Simulation summary

- CuFeV₄O₁₂ (C2, no. 5): Boltzmann equation in r2SCAN+U mean width of the phonons, as a share of their frequency, at 300 K by the Boltzmann equation in r2SCAN+U 8.14 %
- BaGdFe₄O₇ (P2₁, no. 4): Boltzmann equation in r2SCAN+U mean width of the phonons, as a share of their frequency, at 300 K by the Boltzmann equation in r2SCAN+U 8.17 %